Simulation summary

PBEsol with the coupling to phonons run on ScZr2N3 (Immm) finished: Sommerfeld coefficient γ = 5.25 mJ/(mol K²)